Task: estimate the DFT (r2SCAN) result for Ge5SiC2 in R3m, no. 160.
Answer: unit cell volume (hexagonal axes, 24 atoms) 403.1 Å³

Q: What does r2SCAN+U give for CoZrBr6 in P2_1, no. 4?
A: The unit cell volume is 570.1 Å³ and the number of formula units Z is 2.

Q: What does SCAN give for Ga4AsP3 in P-43m, no. 215 (remark: doubtful: the cell isn't fully relaxed)?
A: The unit cell volume is 166.2 Å³ and the number of formula units Z is 1.

Q: What does r2SCAN+SOC give for MoNb2Al9 in Fmmm, no. 69?
A: The unit cell volume is 741.7 Å³ and the number of formula units Z is 4.

Q: What does DFT (r2SCAN) give for MnPt8Ga7Sn8 in F-43m, no. 216?
A: The unit cell volume (Z = 4) is 1919 Å³.

Q: What does r2SCAN+rVV10 give for K5SbS4Cl2 in Amm2, no. 38?
A: The unit cell volume is 763.7 Å³ and the number of formula units Z is 2.

Task: estimate the DFT (r2SCAN) result for Ir2OsTe6 in Pnma, no. 62.
Answer: unit cell volume 873.4 Å³, number of atoms in the cell 36 and volume per atom 24.26 Å³

Task: estimate the rSCAN result for rutile tin dioxide.
Answer: unit cell volume 72.19 Å³ and number of atoms in the cell 6

Q: What does r2SCAN+rVV10 give for palladium(II) bromide in C2/c, no. 15?
A: The unit cell volume is 321.6 Å³, the number of formula units Z is 4 and the volume per atom is 26.80 Å³.

Q: What does hybrid DFT (HSE06) give for Ca2PtH2 in P-3m1, no. 164?
A: The unit cell volume is 89.95 Å³ and the number of formula units Z is 1.

Task: estimate the DFT (r2SCAN) result for La2Mn2Si2C in C2/m.
Answer: unit cell volume (Z = 2) 266.3 Å³

Q: What does DFT-PBE give for NaTi4BiO8 in R3m, no. 160?
A: The unit cell volume (hexagonal axes, 42 atoms) is 514.9 Å³.